Simulation summary

At the DFT (PBEsol) level, LaYV2O8 (space group I-4m2) shows a cell volume V (Z = 2) of 336.8 Å³.

According to r2SCAN meta-GGA, Se3 Sn1 Sr2 (space group P-3m1) has a unit-cell volume (Z = 1) of 179.8 Å³ and a volume per atom of 29.97 Å³.

According to HSE06 hybrid DFT, Cs1 Rh1 S2 (space group R3m) has a cell volume (hexagonal axes, 12 atoms) of 267.1 Å³.

According to r2SCAN meta-GGA, Er1 Ge1 Pd2 (space group Pnma) has a unit-cell volume of 285.4 Å³ and a number of formula units Z of 4.

At the r2SCAN-L level, pyrite LiO2 shows a unit cell volume of 108.3 Å³ and a number of formula units Z of 4.

According to DFT (PBEsol), Na1 Pt2 S3 (space group R-3m) has a unit cell volume (hexagonal axes, 36 atoms) of 731.1 Å³.

At the PET-MAD-S 1.6 (machine-learned potential) level, Cd6ZnS3Te4 (space group R3m) shows a cell volume V (hexagonal axes, Z = 3) of 1251 Å³.

At the PBE0 level, cubic BSb shows a volume of the conventional unit cell (Z = 4) of 142.6 Å³ and a volume per atom of 17.82 Å³.